Formula & Symmetry & Method & Result & experiment \\
\hline
NaNdBr4 & P-1 & r²SCAN & shear modulus 9 GPa; Young's modulus E 23 GPa & - \\
Pt2PdSi & Cmcm & r²SCAN & shear modulus 41 GPa; Young's modulus E 117 GPa & - \\
Cd5TeSe4 & P3m1 & r2SCAN+rVV10 & shear modulus 13.7 GPa; Young's modulus E 37.8 GPa; Poisson's ratio 0.38; density 5.64 g/cm^3; bulk modulus under hydrostatic loading 51.0 GPa; AU 0.25 & - \\
monoclinic Cu5Au6In intermetallic & P2/m & r²SCAN & shear modulus 20 GPa; Young's modulus E 57 GPa & - \\
KTlSe & Pbcm & r2SCAN+rVV10 & shear modulus 10 GPa; Young's modulus E 26 GPa & - \\
3R-tungsten diselenide & R3m & r2SCAN+rVV10 & shear modulus 36.2 GPa; Young's modulus E 87.9 GPa; Poisson's ratio 0.22; density 9.13 g/cm^3; bulk modulus under hydrostatic loading 37.4 GPa; AU 5.2 & WSe2 (P63/mmc): Young's modulus = 258.6 GPa (monolayer), bulk modulus = 72 GPa; WSe2 (hexagonal, P63/mmc): density = 9 g/cm³ \\
rhombohedral Ca2AgRuO6 (calcium silver ruthenium oxide) & R3 & r²SCAN & shear modulus 40.1 GPa; Young's modulus E 107 GPa; Poisson's ratio 0.33; density 5.10 g/cm^3; bulk modulus under hydrostatic loading 93.6 GPa; AU 0.43 & - \\
monoclinic GaAgSeS & Cc & r²SCAN & shear modulus 19 GPa; Young's modulus E 51 GPa & - \\
AuSeBr & Pnma & r2SCAN+rVV10 & shear modulus 12.5 GPa; Young's modulus E 33.0 GPa; Poisson's ratio 0.32; density 7.62 g/cm^3; bulk modulus under hydrostatic loading 29.9 GPa; AU 0.39 & - \\
monoclinic thorium tritelluride & P21/m & r2SCAN+rVV10 & shear modulus 14.7 GPa; Young's modulus E 37.4 GPa; Poisson's ratio 0.27; density 7.15 g/cm^3; bulk modulus under hydrostatic loading 25.5 GPa; AU 1.0 & density = 7.4 g/cm³ (ZrSe3 type, monoclinic, measured density, direct density measurement) \\
orthorhombic ZrInCuTe2S & Cmcm & r²SCAN & shear modulus 24.1 GPa; Young's modulus E 59.4 GPa; Poisson's ratio 0.23; density 6.16 g/cm^3; bulk modulus under hydrostatic loading 35.5 GPa; AU 0.66 & - \\
hexagonal SrCaNi4Ge2 (strontium calcium nickel germanide) & P-6m2 & r²SCAN & shear modulus 38.1 GPa; Young's modulus E 98.9 GPa; Poisson's ratio 0.30; density 5.78 g/cm^3; bulk modulus under hydrostatic loading 76.2 GPa; AU 2.6 & - \\
tetragonal SnPd4ScYGe & P4/mmm & r²SCAN & shear modulus 25 GPa; Young's modulus E 72 GPa & - \\
orthorhombic potassium triselenide & Cmc21 & r2SCAN+rVV10 & shear modulus 12.1 GPa; Young's modulus E 30.1 GPa; Poisson's ratio 0.25; density 3.51 g/cm^3; bulk modulus under hydrostatic loading 19.7 GPa; AU 0.21 & density = 3.31 g/cm³ (directly measured, not X-ray density) \\
rhombohedral WTi2B2C2 & R-3m & r²SCAN & shear modulus 233 GPa; Young's modulus E 550 GPa & - \\
monoclinic BiInAl2S6 (bismuth indium aluminum sulfide) & C2/c & r²SCAN & shear modulus 27.6 GPa; Young's modulus E 72.8 GPa; Poisson's ratio 0.32; density 4.10 g/cm^3; bulk modulus under hydrostatic loading 67.5 GPa; AU 0.27 & - \\